crystal	space group	functional	remark	result
Si5Se2S8	Ibam, #72	r2SCAN+rVV10	-	volume of the conventional unit cell (60 atoms) 1500 Å³
Sr2PtCu	R3m, #160	r2SCAN	-	volume of the conventional unit cell (hexagonal axes, Z = 3) 385.7 Å³
Hf3Te2	I4/mmm, #139	rVV10	-	volume of the conventional unit cell (Z = 2) 256.3 Å³
ZnIn2S2TeSe	P1, #1	PBEsol	-	volume of the conventional unit cell 186.2 Å³; number of atoms in the cell 7
HfSn3Se8	P1, #1	MACE-MPA-0 (machine-learned potential)	-	volume of the conventional unit cell (Z = 1) 306.5 Å³
In2Ga2BAs5	R3m, #160	PET-OMAD-S (machine-learned potential)	-	volume of the conventional unit cell (hexagonal axes, Z = 3) 690.8 Å³
HfZrGa	Ima2, #46	LDA	-	volume of the conventional unit cell 226.8 Å³; number of formula units Z 4; volume per atom 18.90 Å³
PdGaAl	F-43m, #216	r2SCAN	-	volume of the conventional unit cell (Z = 4) 205.6 Å³
rhombohedral BaTiO3	R3m, #160	rigid-ion Morse (force field)	doubtful	volume of the conventional unit cell (hexagonal axes) 192.4 Å³; number of formula units Z 3
Hf2NbC	R-3m	r2SCAN	-	volume of the conventional unit cell (hexagonal axes) 202.7 Å³; number of atoms in the cell 12; volume per atom 16.89 Å³
CaCuSe2	P4/mmm	LDA	-	volume of the conventional unit cell (4 atoms) 86.40 Å³; volume per atom 21.60 Å³
FeCoPdMn	Pmmm, #47	PBEsol	-	volume of the conventional unit cell (4 atoms) 50.70 Å³